Calculated properties

At the r2SCAN meta-GGA level, Pt3SbSe5 in R3, rhombohedral shows a volume of the conventional unit cell (hexagonal axes) of 582.4 Å³ and a number of atoms in the cell of 27.

According to DFT (PBEsol), L12 LuPt3 has a unit cell volume (Z = 1) of 65.22 Å³.

At the DFT-LDA level, CdMg3O4 in R-3m, rhombohedral shows a volume of the unit cell (hexagonal axes) of 240.3 Å³ and a number of atoms in the cell of 24.

According to r²SCAN+U, Cl9CrCu2K3 in C2/m, monoclinic has a unit cell volume of 717.6 Å³, a number of formula units Z of 2 and a volume per atom of 23.92 Å³.

According to r2SCAN meta-GGA, PtSeSn in Pca21, orthorhombic has a conventional cell volume of 252.1 Å³ and a number of formula units Z of 4.

At the MACE-MPA-0 (machine-learned potential) level, trilithium tantalate in I-43m, cubic shows a volume of the conventional unit cell (Z = 8) of 616.8 Å³.

According to MACE-MPA-0 (machine-learned potential), Ga3InSb4 in P-43m, cubic has a conventional cell volume (8 atoms) of 250.9 Å³ and a volume per atom of 31.36 Å³.

According to PET-OMat-S (machine-learned potential), Al2CuHf2Ni3 in P3m1, trigonal has a unit cell volume of 116.8 Å³, a number of atoms in the cell of 8 and a volume per atom of 14.60 Å³.

According to r2SCAN meta-GGA, CrCu4Se4 in I-42m, tetragonal has a unit cell volume of 349.6 Å³ and a number of atoms in the cell of 18.

According to DFT (PBE), MoRe2Te4 in P-1, triclinic has a conventional cell volume of 364.4 Å³ and a number of formula units Z of 2.

At the SevenNet-0 (machine-learned potential) level, GeSi7Ti4 in C2, monoclinic shows a unit cell volume (24 atoms) of 346.9 Å³.

At the r²SCAN+rVV10 level, F20Li3Mn4Na in I41/a, tetragonal shows a volume of the conventional unit cell (112 atoms) of 1313 Å³.

According to r²SCAN+rVV10, ClF3Pd in P1, triclinic has a conventional cell volume (20 atoms) of 348.4 Å³.

At the DFT (PBEsol) level, zirconium oxide sulfide in P213, cubic shows a cell volume of 183.2 Å³ and a number of formula units Z of 4.

At the r2SCAN meta-GGA level, AlBiO6Zn2 in R3, rhombohedral shows a conventional cell volume (hexagonal axes, 30 atoms) of 324.9 Å³ and a volume per atom of 10.83 Å³.

At the MACE-MPA-0 (machine-learned potential) level, ZrTiGe2 in Pmma (remark: doubtful) shows a cell volume of 142.3 Å³ and a number of formula units Z of 2.